At the DFT-LDA level, MnFeB8 (P2/m) shows a total spin moment of 0.42 μB per formula unit.

At the r2SCAN+U level, NiMn2TeO6 (R3) shows a magnetic moment of 2.0 μB/formula unit.

According to DFT-LDA, Fe₂CoAl intermetallic (P4/mmm) (remark: another spin order may be lower) has a total magnetic moment per formula unit of 5.36 μB.

According to HSE06 hybrid DFT, HfTiZr₄Ga₄ intermetallic (P4/m) (remark: another spin order may be lower) has a total spin moment per formula unit of 4.18 μB.

At the r2SCAN meta-GGA level, tau-Al₃Co₂₀B₆ (remark: the magnetic order is undecided) shows a net magnetic moment of 23.08 μB per formula unit.

According to BLYP, CuB₂O₄ (I4̄2d) (remark: in its own antiferromagnetic order) has a magnetic moment of 0.00 μB/formula unit.

At the SOGGA11 level, CrFe₅Pd intermetallic (R3m) (remark: another spin order may be lower) shows a total magnetic moment of 6.22 μB/formula unit.

At the r2SCAN meta-GGA level, Sc6ZrAs3 (P63mc) shows a total spin moment of 0.00 μB per formula unit.